Computed values

CuPN<sub>2</sub> in I-42d by HSE06 => volume of the unit cell (Z = 4) 153.2 Å³
Rb<sub>6</sub>OTe<sub>2</sub> in Fm-3m by LDA => volume of the unit cell 1219 Å³, number of atoms in the cell 36